Calculated properties

Pb₂SiGe₃ [P3m1] | DFT-LDA | unit cell volume: 165.9 Å³ | number of formula units Z: 1
Ta₄W₅ [I4/mmm] | r²SCAN | unit cell volume (Z = 2): 300.7 Å³ | volume per atom: 16.71 Å³
TiGe₃N₄O₂ [P1] | HSE | unit cell volume: 146.2 Å³ | number of formula units Z: 1
NiSe₂ [P3̄m1] | vdW-DF3-opt1 | unit cell volume: 52.37 Å³ | number of atoms in the cell: 3 | volume per atom: 17.46 Å³
Dy₃TiBi₅ [Pnma] | r²SCAN+rVV10 | unit cell volume (36 atoms): 1076 Å³ | volume per atom: 29.88 Å³
Mg₁₅CdZn₁₆S₃₂ [I4̄m2] | r²SCANh | unit cell volume: 2708 Å³ | number of formula units Z: 2 | volume per atom: 21.16 Å³
CaMgIn2O5 [Pbam] | r²SCAN | unit cell volume (36 atoms): 434.2 Å³ | volume per atom: 12.06 Å³
In₃Ga₃Sb₂P₄ [Cm] | GGA-PBEsol | unit cell volume (24 atoms): 604.7 Å³
TaW₃S₇Te [Cm] | vdW-DF-cx | unit cell volume (24 atoms): 455.1 Å³ | volume per atom: 18.96 Å³
Ti₂WGe₆ [C222] | r²SCAN | unit cell volume: 278.0 Å³ | number of atoms in the cell: 18
K2TiRuO6 [Amm2] | MACE-MPA-0 (machine-learned potential) | unit cell volume: 305.8 Å³ | number of atoms in the cell: 20
CuGaCl4 [P-43n] | HSE | unit cell volume (36 atoms): 1262 Å³